compound, symmetry, system, theory, remark, electron work function [eV]
MoNiPd, Pmmn, "(010) surface, no spin", r2SCAN, -, 5.07
orthorhombic FeMo6Ta5 (100), #71, -, r2SCAN, -, 4.64
TiTaW2, F-43m, "(110) surface, 9.0 Å film", N12, -, 4.39
orthorhombic HfGe (110), #63, 10.4 Å thick layer, HSE06, -, 3.11
AuPtLaSi2, -, "(100)-oriented film, ≈11-Å-thick layer with the outermost Au substituted by Pd, indices in the ordered crystal's lattice basis", HSE06, -, 3.93
cubic Ni3O4 (311), #227, "Ni-terminated, with 3 O beneath", r2SCAN, -, 5.04
V4NiB4, Immm, "(141) surface, no spin", PBEsol, -, 4.39
hexagonal OsV3Ta2 (11-22), #194, -, r2SCAN, -, 4.22
orthorhombic AlY2 (100), #62, "terminated by half a layer of Y, with Y beneath", r2SCAN, -, 2.66
tetragonal NpLiSb2 (001), #129, -, r2SCAN, -, 2.28
cubic InCoIrHf (110), #216, 4.5 Å thick layer, HSE06, doubtful, 3.90
rhombohedral Cu2Y2Se (0001), #166, -, r2SCAN+D4, -, 4.29
tetragonal MoGeSi (001), #129, -, r2SCAN, -, 4.57
L21 InAu2Ce (110), -, -, PBEsol, -, 3.62
cubic MoV3 (110), #225, 8.5 Å thick layer, HISS, -, 4.85
tetragonal SnCuAg2Se4 (101), #82, "Se-terminated, with Ag, Se and Sn beneath", r2SCAN+rVV10, -, 5.88
NbMo2SSe5, -, sheet, HSE06, -, 5.67
monoclinic Al8Ir2Ge (010), #12, 7.1 Å thick layer, HSE06, -, 4.36
rhombohedral MoTiC2 (10-10), #166, 4.4 Å thick layer, BEEF-vdW, -, 4.57
tetragonal W3GeSi5 (110), #107, 4.6 Å thick layer, optB88-vdW, -, 4.64
monoclinic Zn2Ca6O (001), #14, "Ca-terminated, with 2 Zn beneath", r2SCAN, -, 2.82
orthorhombic Pt5Ba8 (011), #38, "BaPt-terminated, with Pt beneath", r2SCAN, -, 2.08
trigonal Ga3Mn2 (02-21), #164, -, r2SCAN, -, 4.19
rhombohedral FePtO2 (11-20), #166, 8.3 Å thick layer, TM, -, 4.61
Ta4CoP, P4/mcc, "(001) surface, ending in half a plane of CoP over 4 Ta", r2SCAN, -, 4.25
Cu2P, Fm-3m, "(111) surface, 9.4 Å film", BLYP, -, 4.28
trigonal SnPdAuAg (11-20), #156, 7.7 Å thick layer, HSE03, -, 4.32
cubic Al16Ru7Ti6 (100), #225, "Ti4Ru3-terminated, with 4 Al beneath", r2SCAN, -, 3.82
hexagonal InZrSc (10-10), #194, 17.3 Å thick layer, HSE06, -, 3.61
tetragonal RhSc5Mg4 (101), #123, 9.6 Å thick layer, r2SCAN, -, 3.44
trigonal Al2NbHf3C2 (11-20), #156, 8.0 Å thick layer, optB88-vdW, -, 3.49
Ti5Si2C3, R-3m, "(0001) surface, ending in Ti over C", r2SCAN, -, 4.69